Calculated properties

r2SCAN+U gives triclinic MgMn5Ti(PO4)6 [P1] a hole effective mass mh* at 10° from [010] of 6.8 m₀, a hole mass along an axis tilted 15° from [1−11] of 18 m₀ and a hole effective mass at 16 degrees from the direction perpendicular to the bc plane of 48 m₀. r²SCAN predicts that monoclinic Ti3Ta2Nb2 [C2/m] has an optical reflectivity R at 450 nm of 48 %, an optical reflectivity R at 550 nm of 46 %, an optical reflectivity R at 633 nm of 54 % and an optical reflectivity R at 650 nm of 57 %. r²SCAN gives the (001) surface of PbLaBi3Nb2O11Te [C2/m] a work function Φ of 5.9 eV. r2SCAN+rVV10 predicts that BiNbF10 [P-1] has a zz component of the Bi electric-field-gradient tensor in its principal axis system of -23.2 ×10²¹ V/m², a ηQ(Bi) of 0.84, a Bi NQCC (absolute value) of 236 MHz, a highest ν_NQR(Bi) of 37.0 MHz, a zz component of the Nb electric-field-gradient tensor in its principal axis system of -13.5 ×10²¹ V/m² and a ηQ(Nb) of 0.39. HSE06 + spin-orbit coupling gives conduction-band electrons in beta-MgMoO4 a largest ratio of power factor to scattering time at 300 K of 6.4 ×10¹⁰ W/(m K² s), a largest ratio of power factor to scattering time at 600 K of 9.8 ×10¹⁰ W/(m K² s) and a largest ratio of power factor to scattering time at 900 K of 11 ×10¹⁰ W/(m K² s). r²SCAN gives orthorhombic B6NSb5 [Pmm2] an atomic volume of 16 A^3/atom. r2SCAN+rVV10 gives amorphous Ge22Te78 oxide (remark: a learned potential made the glass) a clamped-ion relative permittivity of 4.18 and a static relative permittivity of 17.3. r2SCAN+rVV10 gives monoclinic C11H14O2S [P2_1] an average Bader charge of C of 0.04 e, an average Bader charge of H of 0.05 e, an average Bader charge of O of -1.22 e and an average Bader charge of S of 1.25 e. rMS-RPBEl predicts that TiTaMnNi [F-43m] (on the lattice of TiTaMnIr) has a magnetic moment per atom of 0.3 Bohr magnetons per atom. r²SCAN predicts that trigonal BaPbTeO6 [P312] has a shear modulus of 34.4 GPa, a Young's modulus of 90.7 GPa, a Poisson's ratio ν of 0.32, a density of 6.29 g/cm³, a modulus of hydrostatic compression of 76.6 GPa and an A^U of 1.1. r2SCAN with HSE06 band edges gives a substitutional oxygen impurity at the selenium site in wurtzite BeSe (in the growth that favours it most) a defect formation energy at the valence band maximum (q = 0) of 2.15 eV, a defect formation energy at the valence band maximum (q = -1) of 5.68 eV and a defect formation energy at the valence band maximum (q = -2) of 8.62 eV. r2SCAN and HSE06 gives apatite-type Ba5Os3O15Cl a position of the strongest infrared absorption band of 688 cm-1, a highest infrared intensity among the vibrational modes of 4665 km/mol, a total integrated IR intensity of 11645 km/mol and a highest infrared-active longitudinal optical mode frequency of 946 cm-1.